DFT results

* GaNbTa2 (space group No. 123): r2SCAN permittivity at 633 nm (ε1) 4.0, permittivity at 633 nm (ε2) 26
* Cu4Mg3 (space group No. 139): r2SCAN permittivity at 633 nm (ε1) -10, permittivity at 633 nm (ε2) 17
* PdFe15 (space group No. 221): r2SCAN permittivity at 633 nm (ε1) -2.3, permittivity at 633 nm (ε2) 18
* IrCa2Sr (space group No. 62): r2SCAN permittivity at 633 nm (ε1) -2.9, permittivity at 633 nm (ε2) 13